First-principles data

V$_2$Si$_2$O$_7$ (P$\bar{1}$, triclinic) by DFT-HSE06 (remark: without scattering by spins) => κ$_L$ along a at 300 K (HSE06, BTE) 6.37 W/mK, lattice contribution to the thermal conductivity along b at 300 K (Boltzmann transport, HSE06 hybrid functional) 6.38 W/mK, c-axis κ$_l$ at T = 300 K obtained by solving the BTE at the HSE06 level 6.29 W/mK, average isotopically pure lattice thermal conductivity at 300 K (BTE, HSE06) 6.38 W/mK, HSE06 BTE lattice thermal conductivity κ$_L$ in the best-conducting direction at 300 K 6.52 W/mK